## SiB3 (Imma, #74), holes
r²SCAN + spin-orbit coupling results
highest power factor over relaxation time (300 K): 14 ×10¹⁰ W/(m K² s)
highest power factor over relaxation time (600 K): 38 ×10¹⁰ W/(m K² s)
highest power factor over relaxation time (900 K): 56 ×10¹⁰ W/(m K² s)

## HgCdTeSe (R3m, #160), holes
HSE06 + spin-orbit coupling results
highest power factor over relaxation time (with a coefficient of at least 100 microvolt per K, 300 K): 3.1 ×10¹⁰ W/(m K² s)

## Sn(NH2)2F2 (C2/m, #12), electrons
r²SCAN + spin-orbit coupling results
highest power factor over relaxation time (300 K): 2.8 ×10¹⁰ W/(m K² s)
highest power factor over relaxation time (600 K): 7.8 ×10¹⁰ W/(m K² s)
highest power factor over relaxation time (900 K): 14 ×10¹⁰ W/(m K² s)

## CdSnGeAsP (P1, #1), electrons
r²SCAN + spin-orbit coupling results
remark: The undoped crystal's own electrons and holes change the coefficient by 10 μV/K or more up to 10²⁰ per cm³ at 300 K, up to 10²⁰ at 600 K and up to 10²⁰ at 900 K, and the second set's often at heavier doping and lower temperature too. Those values hang on the overlap, and on giving electrons and holes the same relaxation time. r2SCAN can close a real gap. HSE06 gives these bands a gap of 0.04 eV
highest power factor over relaxation time (with a coefficient of at least 100 microvolt per K, 600 K): 20 ×10¹⁰ W/(m K² s)
highest power factor over relaxation time (with a coefficient of at least 100 microvolt per K, 900 K): 44 ×10¹⁰ W/(m K² s)